formula	space group	functional	remark	result
LaAu2In2	P4/nmm	DFT-r2SCAN	-	unit cell volume (10 atoms) 242.3 Å³
LiLuTe2	P-3m1	PET-MAD-S 1.6 (machine-learned potential)	-	cell volume (Z = 1) 109.6 Å³; volume per atom 27.40 Å³
SiSn	Imm2	GFN1-xTB (tight binding)	-	unit cell volume 544.7 Å³; number of formula units Z 10
PtSSe	P3m1	r²SCAN+D3(BJ)	-	volume of the unit cell (3 atoms) 59.01 Å³
Si₃N₄	R3c	DFT-PBE	-	conventional cell volume (hexagonal axes, 42 atoms) 442.3 Å³
LaAg2	P6/mmm	DFT-r2SCAN	-	cell volume 74.13 Å³; number of atoms in the cell 3
Ta₂Br₅Cl₃	Cm	PET-OMat-S+D3(BJ) (machine-learned potential)	-	conventional cell volume 547.5 Å³; number of formula units Z 2; volume per atom 27.38 Å³
SnSi₇	P3m1	DFT (LDA)	-	unit-cell volume (8 atoms) 170.7 Å³; volume per atom 21.33 Å³
Al₂Ga₂Nd	I4/mmm	DFT-r2SCAN	-	cell volume V (10 atoms) 196.0 Å³
TaSc₃C₃	I4₁32	r²SCAN+rVV10	-	unit-cell volume (Z = 8) 775.0 Å³
IrCdRbBr₄Cl₂	C2	r²SCAN+D3(BJ)-ATM+SOC	-	volume of the unit cell (18 atoms) 578.9 Å³
hexagonal delafossite CuYO₂	-	LDA+U	-	unit cell volume (8 atoms) 117.9 Å³; volume per atom 14.74 Å³
Zr₄Sr₃BaO₁₂	P4̄2m	rigid-ion Morse (force field)	-	cell volume 286.5 Å³; number of atoms in the cell 20
Mn₄ScLuC₄	F222	DFT-PBEsol	-	unit cell volume (40 atoms) 425.8 Å³; volume per atom 10.64 Å³
Mo₂Hg₂O₇	P1̄	r²SCANh	-	unit cell volume (Z = 2) 332.9 Å³
HfTe₂	P3̄m1	PBE+D3(BJ)	-	conventional cell volume 85.66 Å³; number of atoms in the cell 3
Ni₂CsTe₂	I4/mmm	DFT-r2SCAN	-	unit cell volume (Z = 2) 270.6 Å³
tetragonal Lu₂Ge₂O₇	-	DFT-PBEsol	-	unit cell volume 551.4 Å³; number of atoms in the cell 44
β-SeO₂	Pmc2₁	optB86b-vdW	-	volume of the unit cell 170.9 Å³; number of formula units Z 4
CaSO	Imm2	MACE-MPA-0 (machine-learned potential)	doubtful: it relaxed to a cell whose proportions differ from the given one's by over 8%	conventional cell volume 111.9 Å³; number of atoms in the cell 6; volume per atom 18.65 Å³
hexagonal Laves phase Os₂La	-	PBE+D3	-	unit cell volume (Z = 4) 226.4 Å³; volume per atom 18.87 Å³
InAlSe3	Cmc21	PET-OMAD-S+D3(BJ) (machine-learned potential)	-	unit-cell volume (20 atoms) 481.5 Å³
cubic antiperovskite SnCa₃O	-	DFT (LDA)	-	volume of the unit cell (Z = 1) 104.6 Å³; volume per atom 20.93 Å³
Cu₄TlRbCs₂Ge₄Se₁₂	P4cc	DFT-HSE06	-	unit cell volume 1480 Å³; number of formula units Z 2